Calculated properties

orthorhombic NiMgAs in Pnma; r2SCAN meta-GGA; partial DOS of Ni 3d states at EF per eV and Ni atom: 0.71; partial DOS of As 4s states at EF per eV and As atom: 0.036; partial DOS of As 4p states at EF per eV and As atom: 0.49